Calculated properties

- BaRb2O2 in P-3m1: r²SCAN+rVV10 total magnetic moment 0.00 μB/formula unit
- Cu2La2Si in C2/m: r2SCAN meta-GGA total magnetic moment 0.2 μB/formula unit
- VCrY2O8 in F222: r²SCAN+U (remark: the magnetic order is undecided) total magnetic moment 1.00 μB/formula unit
- TaCoCa2O6 in P21/m: r²SCAN+U total magnetic moment 0.00 μB/formula unit